{"compound": "tetragonal LaPoCl", "space_group": "#129", "method": "r2SCAN+rVV10", "me* (∥ ab) [m₀]": 0.36, "electron effective mass along c [m₀]": 1.0}